DFT results

PET-OMat-S (machine-learned potential) predicts that SnGeSb2 (I-42d, no. 122) has a unit cell volume of 428.2 Å³, a number of formula units Z of 4 and a volume per atom of 26.76 Å³. rVV10 predicts that ReWS3Se (P3m1, no. 156) has a unit cell volume of 114.1 Å³ and a number of formula units Z of 1. r²SCAN predicts that YPt2In7 (I4/mmm, no. 139) has a unit cell volume of 457.0 Å³ and a number of formula units Z of 2. MACE-MPA-0 (machine-learned potential) gives InBN2 (P3m1, no. 156) a unit cell volume (Z = 4) of 167.6 Å³. r²SCAN gives YLaTaNbO8 (P2, no. 3) a unit cell volume (12 atoms) of 156.3 Å³. GGA-PBEsol predicts that HfZn (P4/mmm, no. 123) has a unit cell volume (2 atoms) of 34.53 Å³. PET-OMAD-S (machine-learned potential) predicts that NaLiLuSbS4 (P2/m, no. 10) has a unit cell volume (Z = 1) of 164.4 Å³. r²SCAN predicts that TiW3 (Immm, no. 71) has a unit cell volume (Z = 2) of 126.7 Å³. GGA-PBEsol gives LaPtInGa2 (P4/nmm) a unit cell volume of 210.4 Å³ and a number of atoms in the cell of 10. GGA-PBEsol gives TaVMoP3 (P3m1, no. 156) a unit cell volume (6 atoms) of 85.13 Å³ and a volume per atom of 14.19 Å³. r²SCAN gives CrPt9Ag2 (P4/mmm, no. 123) (remark: doubtful) a unit cell volume (12 atoms) of 184.2 Å³. PET-OMat-S+D3(BJ) (machine-learned potential) predicts that WMoSe4 (C2/m, no. 12) has a unit cell volume of 477.1 Å³ and a number of formula units Z of 4. r²SCAN predicts that KTlPb2Br6 (R3) has a unit cell volume (hexagonal axes) of 1157 Å³ and a number of formula units Z of 3. GFN1-xTB (tight binding) predicts that InB3P4 (P-43m, no. 215) has a unit cell volume (Z = 1) of 124.6 Å³ and a volume per atom of 15.57 Å³. r²SCAN predicts that BaAgIBr2 (C2/m, no. 12) has a unit cell volume (20 atoms) of 738.2 Å³ and a volume per atom of 36.91 Å³. r2SCAN+U predicts that AlV3O6 (Ia-3, no. 206) has a unit cell volume (80 atoms) of 798.4 Å³ and a volume per atom of 9.980 Å³. PET-OMat-S (machine-learned potential) gives NiRuSi4 (P4/mmm, no. 123) a unit cell volume (6 atoms) of 85.72 Å³. HSE gives MgYPdGa (F-43m) a unit cell volume of 314.4 Å³ and a number of atoms in the cell of 16. r²SCAN predicts that Mo2Si (I4/mcm, no. 140) has a unit cell volume (Z = 4) of 173.2 Å³. GGA-PBEsol gives Sr2BN2Br (R-3m, no. 166) a unit cell volume (hexagonal axes, 18 atoms) of 380.3 Å³ and a volume per atom of 21.13 Å³. r2SCAN+U+rVV10 predicts that Mg2MnSnO6 (R-3) has a unit cell volume (hexagonal axes) of 624.6 Å³ and a number of atoms in the cell of 60. LDA gives KSbS2 (R-3m) a unit cell volume (hexagonal axes) of 297.3 Å³ and a number of atoms in the cell of 12. PBEsol+U predicts that tetragonal BaTiO3 (P4mm) has a unit cell volume of 63.83 Å³, a number of atoms in the cell of 5 and a volume per atom of 12.77 Å³. GGA-PBEsol predicts that ottemannite tin sesquisulfide has a unit cell volume (20 atoms) of 458.4 Å³. GGA-PBE gives diamond-cubic germanium (Fd-3m, no. 227) a unit cell volume of 191.2 Å³ and a number of atoms in the cell of 8. r²SCAN predicts that Y2NiCu3Al4 (P-4m2, no. 115) has a unit cell volume of 168.9 Å³, a number of atoms in the cell of 10 and a volume per atom of 16.89 Å³. r2SCAN+rVV10 predicts that β-platinum diiodide (P2_1/c, no. 14) has a unit cell volume (Z = 4) of 388.3 Å³ and a volume per atom of 32.36 Å³. LDA gives TlAlF4 (P4/mmm) a unit cell volume of 79.57 Å³ and a number of formula units Z of 1. GGA-PBE gives Sc3MnSi6 (Cmcm) a unit cell volume (40 atoms) of 648.8 Å³. r²SCAN gives CsRbAu (C2/m) a unit cell volume (12 atoms) of 676.9 Å³. r2SCAN+rVV10 predicts that LaCrSb3 (Pbcm) has a unit cell volume (20 atoms) of 517.8 Å³ and a volume per atom of 25.89 Å³. r2SCAN+D3(BJ) gives BiSbOS2 (P4/nmm, no. 129) a unit cell volume (10 atoms) of 207.4 Å³ and a volume per atom of 20.74 Å³.